Calculated properties

- tetragonal KTaF6 in P4_2/mcm, #132: DFT-r2SCAN enthalpy of formation -3.51 eV atom⁻¹
- BaZnTi2N4 in P6122: DFT-r2SCAN enthalpy of formation -1.28 eV atom⁻¹
- orthorhombic ScHf2Sb in Cmcm, #63: DFT-r2SCAN enthalpy of formation -0.60 eV atom⁻¹
- monoclinic In4Al4N2As3P3 in Cm, #8: DFT-r2SCAN enthalpy of formation -0.43 eV atom⁻¹